Computed values

crystal; symmetry; functional; remark; result
BiBrCaS2; C2/m, No. 12; DFT-r2SCAN; -; conventional cell volume (20 atoms) 552.2 Å³
barium beryllium antimonide BaBe2Sb2; I4/mmm, No. 139; MACE-MPA-0 (machine-learned potential); -; "unit cell volume (10 atoms) 244.7 Å³; volume per atom 24.47 Å³"
PtSSe; P3m1, No. 156; r2SCAN+rVV10; -; "unit cell volume 59.46 Å³; number of atoms in the cell 3"
barium carbide Ba2C3; Pnnm, No. 58; r2SCAN+rVV10; -; volume of the conventional unit cell (Z = 2) 203.2 Å³
IrNi2Cu intermetallic; Pmmm, No. 47; MACE-MPA-0 (machine-learned potential); -; "unit cell volume 48.77 Å³; number of atoms in the cell 4; volume per atom 12.19 Å³"
h-magnesium monoxide; -; r2SCAN+rVV10; -; volume of the unit cell (4 atoms) 43.72 Å³
RbPtUSe3; Cmcm; r2SCAN+rVV10; -; "unit cell volume (Z = 4) 640.1 Å³; volume per atom 26.67 Å³"
Ir4Co8NiPt intermetallic; C2, No. 5; DFT-PBEsol; doubtful: it relaxed to a cell whose proportions differ from the given one's by over 8%; "unit cell volume (Z = 2) 329.9 Å³; volume per atom 11.78 Å³"